Rb₂SBr₆ [Fm3̄m] / WC / theoretical direct gap E_g,dir 1.815 eV
Zr₆InC [R3̄] / r2SCAN / product of resistivity and electron mean free path along the least favourable axis 32.0 ×10⁻¹⁶ Ω m² / current spin polarization 27 %
SrCa2MnCl8 [P2/m] / r²SCAN+U+rVV10 shifted to the HSE06 gap / refractive index at 589 nm in a direction 12° from the a axis 1.71 / refractive index at 589 nm at 11° to the c axis 1.72 / refractive index along the b axis at 589 nm 1.74
SiTe₂ [P2₁/c] / HSE03 / theoretical direct gap E_g,dir 1.837 eV
Ca6Mg7 [R-3m] / r2SCAN / color coordinate L* 91 / a* 1 / CIELAB b* 10 / CIELAB chroma C* 10
La₃Pt₄Ga₂ (010) surface [C2/m], terminated by La₃Pt₄Ga₂ over La₃Pt₄Ga₂ / r2SCAN / perpendicular relaxation of the outermost gallium atoms away from the slab's central plane 0.11 Å
BaMg₂Sb₂ [I4/mmm] / PBE0 / theoretical energy gap 1.58 eV
Pt (111) [Fm3̄m]/AlAsO₄ (0001) [P3₁21] contact / r²SCAN+rVV10 with HSE06 band edges (remark: this method failed a lab check: a barrier's change between two metals on one substrate) / barrier height Φ_Bn 1.92 eV / barrier height Φ_Bp 4.31 eV
La₆CoIrSn₂ [C2/m] / r2SCAN / iridium 5d occupation number per atom 7.9 / occupied Ir 5d band centre relative to E_F -3.35 eV / tin 5s occupation number per atom 1.5 / occupied Sn 5s band centre relative to E_F -6.85 eV / tin 5p occupation number per atom 3.1 / occupied Sn 5p band centre relative to E_F -1.50 eV
AgIn3 [Pm-3m], (111) surface / PBEsol / WF 4.01 eV
SrAl₂Si₂ [P6₃/mmc] / r2SCAN / real permittivity ε′ at 633 nm 18 / imaginary part of the relative permittivity at 633 nm 7.4
Mo₄O₉F₃ [R3], wavelength: 555, thickness: 200 / r2SCAN / smallest eigenvalue of the plasma frequency tensor 3.90 eV / principal plasma energy ratio ħω_p,mid/ħω_p,max 0.92 / reflectivity R(λ = 555 nm) 9 % / plasmonic quality factor −ε_1/ε_2 at 555 nm 0.00 / lightness index L* 42 / color coordinate a* 28
Mg₄Hg₂Se₂TeS₃ [C2] / r2SCAN / atomic volume 26.5 Å^3/atom
BaAg2TiSSe3 [Cm] / r²SCAN-L / E_f -1.11 eV atom⁻¹
LaAlO₃ (112̄0) [R3̄c] covered by Cu₃Au (110) [Pm3̄m] / r²SCAN+rVV10 / shortest nearest-neighbor distance across the interface 1.86 Å / dipole potential step across the interface 0.49 eV
ordered Ba₀.₇₅Sr₀.₂₅S [Cmmm] / r²SCAN+rVV10 shifted to the HSE06 gap / direct optical absorption onset E_onset at 1 μm⁻¹ 3.26 eV / theoretical E_onset − E_g 0.13 eV / direct optical absorption onset E_onset at 10 μm⁻¹ 3.63 eV / direct-transition absorption coefficient α(589 nm) 0.00 per μm / η_max of an ideal 0.5 μm thick solar cell (direct transitions only) 2.5 %